Computed values

Q: What does r²SCAN give for LaY2InC [P4/mmm]?
A: The elastic constant C11 is 156 GPa, the elastic constant C12 is 44.2 GPa, the elastic constant C13 is 27.7 GPa, the elastic constant C33 is 140 GPa, the elastic constant C44 is 47.6 GPa and the elastic constant C66 is 66.9 GPa.

Q: What does r²SCAN give for BaSr₂ [Immm]?
A: The elastic constant C11 is 23.2 GPa, the elastic constant C12 is 8.2 GPa, the elastic constant C13 is -0.8 GPa, the elastic constant C22 is 13.9 GPa, the elastic constant C23 is 9.4 GPa and the elastic constant C33 is 22.4 GPa.

Q: What does r²SCAN give for CoCu₂La₄ [C2/m]?
A: The elastic constant C46 is 1.7 GPa.

Task: estimate the r2SCAN+rVV10 result for La4SbP2Se [P2/m].
Answer: elastic constant C11 124 GPa, elastic constant C12 38.1 GPa, elastic constant C13 52.2 GPa, elastic constant C22 125 GPa, elastic constant C23 52.8 GPa and elastic constant C33 111 GPa